Calculated properties

When monoclinic CrP₂O₇ (space group P2₁/c, #14) is calculated with r2SCAN+U shifted to the HSE06 gap, the calculated onset–gap separation (E_onset − E_gap) is 0.07 eV, the direct absorption onset at α = 10 μm⁻¹ is 2.28 eV, the direct-transition absorption coefficient α(589 nm) is 0.00 per μm and the maximum theoretical PV efficiency for a 0.5-micrometer-thick absorber (direct absorption only) is 17.8 %.